{"formula": "ZnO", "sg": "I-43m", "xc": "DFT-r2SCAN", "net magnetic moment per formula unit [μB]": 0.00}